cubic Ba2ZrVS6 in Fm-3m
functional: r2SCAN
quadrupole coupling size (Zr): 0.310 MHz
highest NQR line (Zr): 0.093 MHz

hexagonal YPdP in P63/mmc
functional: r2SCAN
interband ε2 (0.5 eV): 3.3
interband ε2 (0.75 eV): 2.0
interband ε2 (1 eV): 2.2
interband ε2 (1.25 eV): 16
interband ε2 (1.5 eV): 22
interband ε2 (2 eV): 16

monoclinic YSe3O9 in Cc
functional: r2SCAN
hole mass (along b): 8.0 m_e
hole mass (at 2° from c): 13 m_e
hole mass (at 2° from the normal to the bc plane): 40 m_e

monoclinic Ca2LaNbO6 in Pc, for T = 300 K
functional: r2SCAN
lattice thermal conductivity: 1.6 W/(m K)
isotopically pure lattice thermal conductivity: 1.6 W/(m K)
lattice thermal conductivity in 100 nm grains: 1.4 W/(m K)
lattice thermal diffusivity: 0.65 mm²/s
isochoric heat capacity: 2.46 MJ/(m³ K)
heat capacity weighted anharmonic linewidth percent of frequency: 5.6

tetragonal TiFe4Si3 in P4/mmm
functional: r2SCAN
nearest neighbours (Fe–Si): 2.37 Å
nearest neighbours (Ti–Fe): 2.43 Å

monoclinic ordered AlIn1.5Ga0.5NAs2 in Cm
functional: r2SCAN
formation energy: -0.17 eV per atom

CaZn4Ge2 in P2/m
functional: r2SCAN
permittivity at 633 nm (ε1): 6.4
permittivity at 633 nm (ε2): 26

cubic Mg2RhPd in Fm-3m
functional: r2SCAN
bulk modulus: 118 GPa